Simulation summary

Compound  Symmetry  Case  Method  Remark  Result
SiTe2 (0001) on top of WP2 (111)  -  -  r2SCAN+rVV10  -  ideal work of separation (W_sep) 1.09 J/m²; shortest interatomic distance across the interface 2.59 Å; CPD 0.56 eV
C28H20Br2HgN8O2  P-1, #2  Cl-on-O substitution (Cl(O))  r2SCAN+rVV10 with HSE06 band edges  further charges may be stable  no. of unpaired electrons for defect charge +1 0.00; no. of unpaired electrons for defect charge 0 1
ScSbSe3  P21/m  F on Se's site, site 2e at 0.09 0.25 0.83, in the growth that favours it most  r2SCAN+rVV10 with HSE06 band edges  -  formation energy at the VBM for charge state +1 0.85 eV; formation energy at the VBM for charge state 0 1.28 eV; formation energy at the VBM for charge state -1 2.31 eV
Tb4Bi3  I-43d, #220  -  r2SCAN+rVV10  -  local magnetic moment on Tb excluding 4f moments 0.31 μ_B; local magnetic moment on Bi excluding 4f moments -0.04 μ_B
(011)-oriented Ba3Sb4O surface  P2_1/c, #14  terminated by Sb over Sb, from the bulk band edges  r2SCAN+rVV10  -  E_vac − E_VBM 4.45 eV
SbSeCl  R-3m  sheet, 2 layers  HSE06+D3  -  surface EA 4.39 eV
chalcopyrite AgGaS2  -  holes  HSE06 + spin-orbit coupling  -  thermoelectric power (TEP) at 600 K with doping of 1e+18 per cubic centimetre 694 uV/K; thermoelectric power (TEP) at 600 K with doping of 1e+19 per cubic centimetre 497 uV/K; thermoelectric power (TEP) at 600 K with doping of 1e+20 per cubic centimetre 308 uV/K; thermoelectric power (TEP) at 600 K with doping of 1e+21 per cubic centimetre 147 uV/K
(10-3)-oriented LaErS3 surface  P2_1/m, #11  terminated by S over Er, ErS, LaS and S  DFT (r2SCAN)  -  perpendicular relaxation of the outermost sulfur atoms away from the slab's central plane -0.07 Å